First-principles data

PBEsol+DMFT at 600 K predicts that LuNiO2 (C2/m) (double counting: following, bands: pbesol, kelvin: 600) has a DMFT fractional weight of one magnetic ion species in the states at the poorer gap edge of 78 %.